Simulation summary

According to r2SCAN meta-GGA, YPdF$_7$ (space group #4) has a conventional cell volume (18 atoms) of 248.6 Å³.